compound  space group  case  method  result
C<sub>2</sub>CdSiTi<sub>4</sub>  P-6m2, No. 187  -  r²SCAN+SOC  volume per atom 13.9 A^3/atom
α-magnesium dihydride  -  absolute temperature 600 K  r²SCAN  median phonon mean free path for heat conduction 14 nm; median velocity of the phonons responsible for heat conduction 4.8 km s⁻¹; median phonon lifetime (heat-carrying modes) 2.9 ps
V2Se3Te  P-6m2  -  DFT-LDA  net spin moment 0.21 μB per atom
I<sub>2</sub>STh<sub>2</sub>(0001) surface  R-3m, No. 166  -  r²SCAN+rVV10  surface formation energy 0.13 J/m^2